Simulation summary

| Compound | Symmetry | Method | Remark | Calculated VBM–CBM gap [eV] | observed |
|---|---|---|---|---|---|
| Co2Al2S5 | Pm | r2SCAN+rVV10 | - | 0.62 | - |
| pyrite-type TiO2 | Pa-3 | HISS | - | 3.69 | TiO2 (tetragonal): band gap 3.05 eV |
| Li₅CmO₅ | No. 12 | DFT-HSE06 | - | 0.46 | - |
| Sn₂MnO₄ | No. 135 | DFT-HSE06 | not the ground state; doubtful | 0.35 | - |